DFT results

Compound, Symmetry, Case, Theory, Theoretical band gap [eV]
In4Al3P6Sb, Cm, under +4.5% shear between [001] and [010], evGW@r2SCAN, 1.89
YF3, P-3c1, -, HSE06, 10.02
ZrNbCo, Ima2, -, r2SCAN, 0.00
GaCrO3, C2/c, -, HSE06, 4.65